Within r²SCAN, WC-type NV (space group P$\bar{6}$m2) is found to have a unit cell volume of 16.98 Å³ and a number of atoms in the cell of 2.
Within GGA-PBEsol, KO$_{3}$Ta (space group Cmcm) is found to have a unit cell volume (Z = 4) of 395.5 Å³.
CaGd$_{3}$Pt$_{2}$Si$_{6}$ (space group P6/mmm) was studied in PBE+U, where its unit cell volume (Z = 1) equals 322.6 Å³.
Within r²SCAN, C$_{2}$Pd$_{3}$ (space group R$\bar{3}$m) is found to have a unit cell volume (hexagonal axes, 15 atoms) of 169.9 Å³.